Computed values

* H2O2Pb (Fdd2): r²SCAN+rVV10 energy above competing phases 37 meV/atom
* Hf3N4 (R-3m): r²SCAN+rVV10 energy above competing phases 77 meV/atom
* MoSi4W (Cccm): r²SCAN energy above competing phases 28 meV/atom, states at Fermi level 0.021 per eV per atom
* Ag2HgGeTe4 (I-4): r²SCAN+rVV10 energy above competing phases 7 meV/atom